{"compound": "Ti3Os", "space_group": "Immm", "method": "r2SCAN", "bulk modulus [GPa]": 166}
{"compound": "GaAlSe3", "space_group": "Cmc21", "method": "PET-OMat-S+D3(BJ) (machine-learned potential)", "bulk modulus [GPa]": 38}
{"compound": "Ca3Au4", "space_group": "R-3", "method": "r2SCAN", "bulk modulus [GPa]": 58}
{"compound": "Sc3NiRu2In3", "space_group": "P-62m", "method": "r2SCAN", "bulk modulus [GPa]": 117}